Calculated properties

Crystal  Space group  Case  Method  Remark  Result
Ag3HfTe4  P-43m  -  r²SCAN+rVV10  -  principal EFG component Vzz at the Ag site -2.93 ×10²¹ V/m²; silver electric field gradient (EFG) asymmetry parameter 0.00; principal EFG component Vzz at the Hf site 0.00 ×10²¹ V/m²; principal EFG component Vzz at the Te site -19.5 ×10²¹ V/m²; tellurium electric field gradient (EFG) asymmetry parameter 0.00
FrKSb3  Fmmm  -  r²SCAN+rVV10  -  average Bader volume per Fr atom 47.7 Å³; average Bader volume per K atom 23.8 Å³; average Bader volume per Sb atom 49.0 Å³
CaScAu2Si2  P-6m2  -  r2SCAN  -  average Bader volume per Ca atom 13.5 Å³; average Bader volume per Sc atom 10.8 Å³; average Bader volume per Au atom 27.2 Å³; average Bader volume per Si atom 18.4 Å³
NiS2O6  R3  -  r²SCAN+U+rVV10 shifted to the HSE06 gap  -  RI (long-wavelength limit) 1.73; electronic part of the relative permittivity (εel) 2.99; index of refraction at 589 nm 1.75; Δn(λ → ∞) 0.073; refractive-index anisotropy at 589 nm 0.076; Abbe number Vd 52
Ba3P4O13  P1  -  r2SCAN  -  elastic constant C11 75.5 GPa; elastic constant C12 47.1 GPa; elastic constant C13 25.5 GPa; elastic constant C22 107 GPa; elastic constant C23 36.7 GPa; elastic constant C33 100 GPa
CsBO2 (cesium metaborate)  R-3c  hole carriers  r²SCAN + SOC  The holes are so heavy that they may hop rather than move in bands, which the calculation assumes  Seebeck coefficient (1e+18 cm⁻³ doping, 900 K) 791 uV/K; Seebeck coefficient (1e+19 cm⁻³ doping, 900 K) 593 uV/K; Seebeck coefficient (1e+20 cm⁻³ doping, 900 K) 394 uV/K; Seebeck coefficient (1e+21 cm⁻³ doping, 900 K) 188 uV/K
CdHf(PO4)2  C2/m  -  HSE06  -  calculated VBM–CBM gap 5.62 eV
PtAuAg2  R-3m  -  PET-MAD-S 1.6 (machine-learned potential)  -  arithmetic mean of the Voigt and Reuss shear moduli 36.28 GPa; E_Hill 99.82 GPa; elastic tensor component C11 219.7 GPa; elastic tensor component C12 112.2 GPa; elastic tensor component C13 89.57 GPa; elastic tensor component C33 190.1 GPa
PaCu4Al2  I4/mmm  -  r2SCAN  -  wavelength of the dip in R(λ) 390 nm; reflectance at the local minimum of the reflection spectrum 47 %
ThSiSe  I4/mmm  -  HSE06 + SOC  -  undoped electrical conductivity over relaxation time along the a axis at 600 K 280 ×10¹⁸ per Ω m s; undoped electrical conductivity over relaxation time along the a axis at 900 K 330 ×10¹⁸ per Ω m s
Ti2FeNiSb2 (10-11) surface  R3m  top layer Ti, then Sb and Fe, from the bulk band edges  r2SCAN  -  VBM depth below vacuum 3.73 eV
AgH3C5O3S  P-1  hole carriers  r²SCAN + SOC  -  Seebeck coefficient (1e+18 cm⁻³ doping, 600 K) 734 uV/K; Seebeck coefficient (1e+19 cm⁻³ doping, 600 K) 536 uV/K; Seebeck coefficient (1e+20 cm⁻³ doping, 600 K) 338 uV/K; Seebeck coefficient (1e+21 cm⁻³ doping, 600 K) 143 uV/K